DFT results

hexagonal boron nitride, interstitial Ag diffusion, neutral charge state, unpaired electrons: 1 by CCSD(T) embedded in RPA+ (remark: The program warned of lost_moment; this method missed its lab check) -> hopping barrier within the (0 0 1) plane 0.04 eV
PtGe2 in Pnnm, Ge migration by the interstitial mechanism, path: the easiest by r²SCAN on a learned potential's paths -> E_mig 0.25 eV
HfO2, Li migration by the interstitial mechanism, polar orthorhombic, charge +1 by CCSD(T) embedded in RPA+ (remark: this method missed its lab check) -> migration energy barrier in the [0 0 1] direction 1.17 eV
Sb2Se2S in R-3m, rhombohedral, S vacancy (V_S) diffusion, ion charge: -2, path: the easiest by r²SCAN+rVV10 on a learned potential's paths -> E_mig 0.98 eV